| Crystal | Symmetry | Method | Result |
|---|---|---|---|
| Hf4CoCu | C2/m | MACE-MPA-0 (machine-learned potential) | volume of the conventional unit cell 219.4 Å³; number of atoms in the cell 12 |
| AlB2-type HfB2 | P6/mmm | BEEF-vdW | volume of the conventional unit cell 29.80 Å³; number of atoms in the cell 3 |
| BaLi2GeS4 | I-42m | r²SCAN | volume of the conventional unit cell (Z = 2) 360.7 Å³ |
| FeNi3 | I4/mmm | EAM (force field) | volume of the conventional unit cell 88.72 Å³; number of atoms in the cell 8 |
| Zr3TaC | Pm-3m | TM | volume of the conventional unit cell 93.19 Å³; number of formula units Z 1 |
| In2AsSb | Cm | WC | volume of the conventional unit cell 498.6 Å³; number of formula units Z 4 |
| ZnBeSeTe | P3m1 | SevenNet-l3i5 (machine-learned potential) | volume of the conventional unit cell 281.9 Å³; number of atoms in the cell 12 |
| Na2FeGe2O6 | Fdd2 | PBE+U | volume of the conventional unit cell (88 atoms) 1294 Å³ |
| SrRu2B2 | I4/mmm | r²SCAN | volume of the conventional unit cell 167.6 Å³; number of atoms in the cell 10 |
| Ti2VMoTe8 | Pmm2 | rev-vdW-DF2 | volume of the conventional unit cell (12 atoms) 313.2 Å³ |
| Hf5CP4 | R-3m | MACE-MPA-0 (machine-learned potential) | volume of the conventional unit cell (hexagonal axes, 30 atoms) 495.9 Å³ |
| Ti3Mo5 | Cmmm | PBEsol | volume of the conventional unit cell (16 atoms) 244.0 Å³; volume per atom 15.25 Å³ |
| CuGe2As3 | Cc | r2SCAN+rVV10 | volume of the conventional unit cell (Z = 4) 520.8 Å³ |
| WSiO5 | Cc | r2SCAN+U | volume of the conventional unit cell (Z = 4) 368.5 Å³ |
| AlB2-type MgB2 | P6/mmm | LDA | volume of the conventional unit cell 27.69 Å³; number of atoms in the cell 3 |
| NaBiF6 | R-3 | PBEsol+D3(BJ) | volume of the conventional unit cell (hexagonal axes, Z = 3) 362.9 Å³; volume per atom 15.12 Å³ |